Calculated properties

[r2SCAN+rVV10] C₅H₅Cs (CsCp) (Pnma): m_e* along a = 0.88 mₑ, effective mass of electrons along the crystallographic b axis = 1.2 mₑ, electron m* (∥ c) = 3.0 mₑ
[r²SCAN] CaAgIrF₆ (P3̄1c): average Bader volume of Ag = 20.3 Å3, average Bader volume of Ca = 12.3 Å3, average Bader volume of Ir = 14.6 Å3, average Bader volume of F = 14.7 Å3
[r²SCAN] TiZn₂Al (P4/mmm): 11 component of the elastic stiffness tensor in Voigt notation = 207 GPa, 12 component of the elastic stiffness tensor in Voigt notation = 72.0 GPa, 13 component of the elastic stiffness tensor in Voigt notation = 71.2 GPa, 33 component of the elastic stiffness tensor in Voigt notation = 199 GPa, 44 component of the elastic stiffness tensor in Voigt notation = 91.9 GPa, 66 component of the elastic stiffness tensor in Voigt notation = 96.9 GPa
[r²SCAN] La₂Pt₃AuGe₄ (P4̄m2): La 5d partial density of states at the Fermi level per eV per La atom = 0.63, La 4f partial density of states at the Fermi level per eV per La atom = 0.11, Pt 5d partial density of states at the Fermi level per eV per Pt atom = 0.29, Au 5d partial density of states at the Fermi level per eV per Au atom = 0.13, Ge 4s partial density of states at the Fermi level per eV per Ge atom = 0.077, Ge 4p partial density of states at the Fermi level per eV per Ge atom = 0.35
[r2SCAN+rVV10] Ba₅Hf₄S₁₃ (I4/mmm): calculated band gap = 0.91 eV
[r2SCAN+rVV10] LuTe3 (Cmcm): hyperbolic spectral bandwidth Δ(ħω) = 2.01 eV, mean imaginary part of the interband dielectric function from 800 to 2500 nm = 17
[r²SCAN] La₃PdAg₂In₃ (P6̄2m): Im ε_inter at ħω = 3 eV = 9.4, Im ε_inter at ħω = 5 eV = 5.4
[HSE] Ag2CuF4 (Cmmm): calculated band gap = 1.56 eV
[r²SCAN] Al₂Sn₂S₅ (Pna2₁): calculated minimum vertical gap between the valence and conduction bands = 2.13 eV, calculated E_g^SOC = 2.01 eV
[r2SCAN+rVV10] Cs2PbSnI6 (P4/mmm): distance between the nearest tin and iodine atoms = 3.07 Å, distance between the nearest lead and iodine atoms = 3.11 Å, distance between the nearest cesium and iodine atoms = 4.37 Å
[r²SCAN] Ta₆Ni₁₆Ge₃As₄ (I4/mmm): bulk elastic modulus = 225 GPa
[r²SCAN] Zr2RhZn2In6 (P4/mmm): principal EFG component V_zz at the Zn site = 4.82 ×10²¹ V/m², asymmetry parameter of the electric field gradient at Zn = 0.13, magnitude of e²qQ/h at the Zn site = 14.2 MHz, Zn NQR frequency ν_NQR (highest line) = 4.25 MHz
[r2SCAN+rVV10 with HSE06 band edges] KPrO₂(101̄4)/FeSi(110) heterojunction (remark: 4f levels left out): E_v(KPrO₂) - E_v(FeSi) = -1.76 eV, E_c(KPrO₂) - E_c(FeSi) = 1.80 eV
[r2SCAN+SOC] LaGaTiO₅ (C2/c), holes: (PF/τ)_max (300 K) = 18 ×10¹⁰ W/(m K² s), (PF/τ)_max (600 K) = 35 ×10¹⁰ W/(m K² s), (PF/τ)_max (900 K) = 40 ×10¹⁰ W/(m K² s)
[r2SCAN+rVV10] CoTeSe (P3m1): Im ε_inter at ħω = 3 eV = 9.4, Im ε_inter at ħω = 5 eV = 6.3
[PET-OMat-S (machine-learned potential)] Al2NP (R3m): lowest zone-centre optic mode frequency (negative when imaginary) = 156.6 cm^-1